DFT results

With DFT (r2SCAN), we obtain for VRu3Ga2 (P4/mmm) a volume-normalized absorption cross section of a small nanosphere in water (400–700 nm) of 8.3 μm²/μm³ and a volume-normalized absorption cross section of a small nanosphere in water (700–1350 nm) of 4.1 μm²/μm³.
Calculations on Au$_{2}$Ga$_{3}$ (P-3m1) with DFT (r2SCAN) yield a volume-normalized absorption cross section of a small nanosphere in water (400–700 nm) of 8.8 μm²/μm³ and a volume-normalized absorption cross section of a small nanosphere in water (700–1350 nm) of 1.9 μm²/μm³.
Calculations on Fe$_{3}$Co$_{4}$Al (P4/mmm) with DFT (r2SCAN) yield a volume-normalized absorption cross section of a small nanosphere in water (400–700 nm) of 12 μm²/μm³ and a volume-normalized absorption cross section of a small nanosphere in water (700–1350 nm) of 5.9 μm²/μm³.
Calculations on SrPdGe$_{2}$ (R-3m) with DFT (r2SCAN) yield a volume-normalized absorption cross section of a small nanosphere in water (400–700 nm) of 19 μm²/μm³ and a volume-normalized absorption cross section of a small nanosphere in water (700–1350 nm) of 7.3 μm²/μm³.
With DFT (r2SCAN), we obtain for NiRhIr (I4mm) a volume-normalized absorption cross section of a small nanosphere in water (400–700 nm) of 7.8 μm²/μm³ and a volume-normalized absorption cross section of a small nanosphere in water (700–1350 nm) of 1.7 μm²/μm³.
With DFT (r2SCAN), we obtain for Pd2PtAg6 (C2/m) a volume-normalized absorption cross section of a small nanosphere in water (400–700 nm) of 22 μm²/μm³ and a volume-normalized absorption cross section of a small nanosphere in water (700–1350 nm) of 5.9 μm²/μm³.
With DFT (r2SCAN), we obtain for V$_{3}$Cr$_{2}$Ru (P4/mmm) a volume-normalized absorption cross section of a small nanosphere in water (400–700 nm) of 6.8 μm²/μm³ and a volume-normalized absorption cross section of a small nanosphere in water (700–1350 nm) of 3.5 μm²/μm³.
Calculations on MgCu2-type SrAl$_{2}$ with DFT (r2SCAN) yield a volume-normalized absorption cross section of a small nanosphere in water (400–700 nm) of 19 μm²/μm³ and a volume-normalized absorption cross section of a small nanosphere in water (700–1350 nm) of 5.2 μm²/μm³.
Calculations on HfZr$_{2}$Pd (P4/mmm) with DFT (r2SCAN) yield a volume-normalized absorption cross section of a small nanosphere in water (400–700 nm) of 17 μm²/μm³ and a volume-normalized absorption cross section of a small nanosphere in water (700–1350 nm) of 3.8 μm²/μm³.
With DFT (r2SCAN), we obtain for Ti$_{6}$VIr$_{5}$ (Cmmm) a volume-normalized absorption cross section of a small nanosphere in water (400–700 nm) of 12 μm²/μm³ and a volume-normalized absorption cross section of a small nanosphere in water (700–1350 nm) of 3.5 μm²/μm³.
Calculations on LaCo$_{4}$Ge$_{6}$ (I-42m) with DFT (r2SCAN) yield a volume-normalized absorption cross section of a small nanosphere in water (400–700 nm) of 9.1 μm²/μm³ and a volume-normalized absorption cross section of a small nanosphere in water (700–1350 nm) of 2.9 μm²/μm³.
With DFT (r2SCAN), we obtain for V2IrN (R-3m) a volume-normalized absorption cross section of a small nanosphere in water (400–700 nm) of 9.4 μm²/μm³ and a volume-normalized absorption cross section of a small nanosphere in water (700–1350 nm) of 3.0 μm²/μm³.